1. monoclinic LuTa$_3$O$_9$ (P2$_1$/m): r2SCANh unit cell volume (Z = 2) 314.3 Å³, volume per atom 12.09 Å³
2. trigonal YAl$_3$N$_4$ (P3m1): GGA-PBEsol cell volume V (16 atoms) 193.7 Å³